DFT results

[r²SCAN+rVV10 with HSE06 band edges] HfSSe on SnS: conduction band offset of the top layer with respect to the bottom layer = -1.61 eV
[r²SCAN+rVV10 with HSE06 band edges] bilayer with BN on top of SiH: conduction band offset of the top layer with respect to the bottom layer = 1.61 eV
[r²SCAN+rVV10 with HSE06 band edges] CdPSe3 on ZrS2: conduction band offset of the top layer with respect to the bottom layer = 1.10 eV
[r²SCAN+rVV10 with HSE06 band edges] bilayer with PtTe2 on top of WSSe: conduction band offset of the top layer with respect to the bottom layer = -0.579 eV
[r²SCAN+rVV10 with HSE06 band edges] bilayer with SnSb2Te4 on top of PtTe2: conduction band offset of the top layer with respect to the bottom layer = -0.466 eV
[r²SCAN+rVV10 with HSE06 band edges] bilayer with Bi2Se3 on top of SiH: conduction band offset of the top layer with respect to the bottom layer = -2.76 eV
[r²SCAN+rVV10 with HSE06 band edges] bilayer with PbFI on top of phosphorene: conduction band offset of the top layer with respect to the bottom layer = -0.370 eV
[r²SCAN+rVV10 with HSE06 band edges] bilayer with GaS on top of BiITe: conduction band offset of the top layer with respect to the bottom layer = 1.09 eV
[r²SCAN+rVV10 with HSE06 band edges] bilayer with GaTe on top of GeH: conduction band offset of the top layer with respect to the bottom layer = -0.367 eV
[r²SCAN+rVV10 with HSE06 band edges] bilayer with ZrSeS on top of MoTe2: conduction band offset of the top layer with respect to the bottom layer = -1.01 eV
[r²SCAN+rVV10 with HSE06 band edges] bilayer with GaS on top of phosphorene: conduction band offset of the top layer with respect to the bottom layer = 0.319 eV
[r²SCAN+rVV10 with HSE06 band edges] MgCl2 on In2Se3-oct: conduction band offset of the top layer with respect to the bottom layer = 3.67 eV
[r²SCAN+rVV10 with HSE06 band edges] MoSeS on Cu2WS4: conduction band offset of the top layer with respect to the bottom layer = -0.498 eV
[r²SCAN+rVV10 with HSE06 band edges] bilayer with HgI2 on top of SnS: conduction band offset of the top layer with respect to the bottom layer = -0.870 eV
[r²SCAN+rVV10 with HSE06 band edges] PbI2 on PtSeS: conduction band offset of the top layer with respect to the bottom layer = 0.333 eV
[r²SCAN+rVV10 with HSE06 band edges] bilayer with PtTeSe on top of WSSe: conduction band offset of the top layer with respect to the bottom layer = -1.12 eV